Simulation summary

| Compound | Space group | System | Method | Remark | S_298.15 [J/(mol K)] | measured |
|---|---|---|---|---|---|---|
| magnesium beryllium nitride (MgBe2N2) | P-3m1 | - | DFT-PBEsol | - | 42.660 | - |
| Mo2RhPt | P4/mmm | - | DFT-PBEsol | - | 129.88 | - |
| TiAl | P63/mmc | - | DFT-r2SCAN | - | 53.24 | TiAl (P4/mmm): standard entropy = 52.3 J/(mol K) (298 K) |
| magnesium beryllium phosphide (MgBe2P2) | P-3m1 | - | DFT-r2SCAN | - | 91.30 | - |
| iron titanium silicide (Fe3TiSi2) | P-3m1 | - | DFT-r2SCAN | doubtful: differences from other cells or methods may come from unequal k-meshes, smearings or other settings | 109.92 | - |
| 2H-GaSb | - | - | DFT-PBEsol | - | 77.76 | GaSb (F-43m): standard entropy = 76.1 J/(mol K) (298 K) |
| intermetallic LaAg2Al3 | P6/mmm | - | PET-OMAD-S (machine-learned potential) | - | 216.06 | - |
| 4H-SiC | P63mc | at 7.5 GPa | PET-OMAD-S (machine-learned potential) | - | 16.836 | SiC (phase not stated) at ambient pressure: standard entropy = 16.5 J/(mol K) (298 K) |
| VGe2 | I4/mmm | - | PET-OMAD-S (machine-learned potential) | - | 87.78 | - |
| intermetallic TaAl | P-6m2 | - | DFT (LDA) | - | 60.90 | - |
| tin arsenide (SnAs) | P63/mmc | - | PET-OMAD-S (machine-learned potential) | - | 87.04 | - |
| strontium aluminum carbide (SrAl2C2) | P-3m1 | - | PET-OMAD-S (machine-learned potential) | - | 88.00 | - |
| MoNi2 | P6/mmm | - | PET-OMAD-S (machine-learned potential) | - | 87.33 | - |
| intermetallic Cu2Al3 | P-3m1 | - | DFT-PBEsol | - | 141.35 | - |
| calcium magnesium sulfide (Ca2MgS3) | P-3m1 | - | PET-OMAD-S (machine-learned potential) | - | 165.84 | - |
| ordered Sc0.5In0.5N | P4/nmm | - | DFT-r2SCAN | - | 38.84 | - |
| Rh | R-3m | - | PET-OMAD-S (machine-learned potential) | - | 30.32 | Rh (Fm-3m): standard entropy = 31.51 J/(mol K) (298 K) |
| intermetallic RuRhAl2 | P4/mmm | - | DFT-PBEsol | - | 97.60 | - |
| ordered Sc0.5In0.25Ga0.25N | R-3m | - | PET-OMAD-S (machine-learned potential) | - | 38.60 | - |
| intermetallic CrAl5 | P6322 | - | DFT-PBEsol | - | 134.28 | - |
| intermetallic MgZrGa2 | P4/mmm | - | DFT-r2SCAN | - | 126.76 | - |
| calcium lanthanum selenide (CaLaSe2) | P4/mmm | - | DFT-PBEsol | - | 148.88 | - |
| LaSF | P-6m2 | - | DFT-PBEsol | - | 88.41 | - |
| LuTlSe2 | R-3m | - | PET-OMAD-S (machine-learned potential) | - | 197.88 | - |
| lead cadmium selenide (Pb2CdSe3) | P-3m1 | - | PET-OMAD-S (machine-learned potential) | - | 300.12 | - |
| Al3GaPAs3 | R3m | - | PET-OMAD-S (machine-learned potential) | - | 221.92 | - |
| PdBaAs | P-6m2 | - | PET-OMAD-S (machine-learned potential) | - | 134.94 | - |
| barium silver phosphide (BaAgP) | P63/mmc | - | PET-OMAD-S (machine-learned potential) | - | 124.80 | - |
| Ti2TaSb | P4/mmm | - | DFT-PBEsol | - | 126.64 | - |
| CuScOTe | P4/nmm | - | DFT-PBEsol | - | 125.52 | - |
| ordered InAs0.5Sb0.5 | P3m1 | - | DFT-PBEsol | - | 84.68 | - |
| delafossite PdCoO2 | R-3m | - | PET-OMAD-S (machine-learned potential) | - | 64.88 | - |